monoclinic AlNb3O9 (C2/c) was studied in G0W0 from HSE06, where its smallest direct quasiparticle gap from G0W0 on top of HSE06 equals 6.23 eV and its G0W0 offset of the lowest direct gap above the band gap (HSE06 starting point) equals 0.00 eV.